Simulation summary

manganese(II) diarsenate (C2/m), AFM, alternating (100) planes / optPBE-vdW (remark: doubtful: it includes the strain energy of another functional's geometry) / total energy relative to the ferromagnetically initialized calculation: -24.25 meV per Mn atom